Calculated properties

Formula; Symmetry; Theory; Remark; Result
cubic Ag₂O; Pn3̄m; PET-OMat-S (machine-learned potential); -; cell volume V (Z = 2) 111.4 Å³
Cu₂PbO₂; C2/c; SevenNet-0 (machine-learned potential); -; "cell volume V 309.7 Å³; number of formula units Z 4"
ZrCu; P6̄m2; PET-OMat-S (machine-learned potential); -; "cell volume V (2 atoms) 35.94 Å³; volume per atom 17.97 Å³"
antiperovskite Nd₃SnN; -; r2SCAN; -; cell volume V (Z = 1) 125.2 Å³
RuIrPtNiAl4; Pmmm; PBEsol; -; "cell volume V 104.6 Å³; number of formula units Z 1"
Lu₂NAs; R3̄m; r2SCAN; -; "cell volume V (hexagonal axes) 212.1 Å³; number of atoms in the cell 12; volume per atom 17.67 Å³"
CdZrSi₂O₇; C2; MACE-MPA-0 (machine-learned potential); -; cell volume V (Z = 2) 282.5 Å³
Hf₂ZrGeSi₂N₈; C2; PBE; -; "cell volume V (Z = 2) 341.4 Å³; volume per atom 12.19 Å³"
C2NCl3; P21/m; r²SCAN+D4; -; "cell volume V (12 atoms) 258.6 Å³; volume per atom 21.55 Å³"
Au7Ga; Fm-3m; r²SCAN+SOC; -; "cell volume V 550.9 Å³; number of atoms in the cell 32"
ordered Ge₀.₂₅Sn₀.₂₅Si₀.₅O₂; P2/m; SevenNet-l3i5+D3(BJ) (machine-learned potential); -; "cell volume V 111.4 Å³; number of atoms in the cell 12; volume per atom 9.283 Å³"
NiBr₂; R3̄m; r²SCAN+U+rVV10; -; "cell volume V (hexagonal axes) 213.0 Å³; number of formula units Z 3"
BaGeAsP; I2₁2₁2₁; MACE-MPA-0 (machine-learned potential); -; cell volume V (16 atoms) 447.1 Å³
Ag₂NbF₈; C2/m; r²SCAN+rVV10; -; "cell volume V 313.7 Å³; number of formula units Z 2"
Sc₄AsS₃; I4/mmm; r2SCAN; -; cell volume V (16 atoms) 295.4 Å³
LuBiO2I2; P4mm; rVV10; -; cell volume V (6 atoms) 145.9 Å³
wurtzite MgSe; P63mc; MS1; -; "cell volume V 106.3 Å³; number of formula units Z 2"
WTiSi₄; C2/m; LDA; -; "cell volume V (Z = 2) 160.8 Å³; volume per atom 13.40 Å³"
Hf2Ta2C3N; Pmmm; r2SCAN; -; cell volume V (Z = 1) 92.97 Å³
ordered Hf₀.₇₅Zr₀.₂₅O₂; P4̄m2; PET-OMat-S (machine-learned potential); -; "cell volume V 135.9 Å³; number of atoms in the cell 12"
WPd₃; I4/mmm; HSE06; -; cell volume V (8 atoms) 117.1 Å³
LaMnCu₂; P4/mmm; PET-OMat-S (machine-learned potential); not the ground state; cell volume V (Z = 1) 72.40 Å³
Y₂AuO₄; I4/mmm; MACE-MPA-0 (machine-learned potential); -; "cell volume V (14 atoms) 196.1 Å³; volume per atom 14.01 Å³"
Pt2Ni3; C2/m; LDA; -; "cell volume V 120.9 Å³; number of formula units Z 2"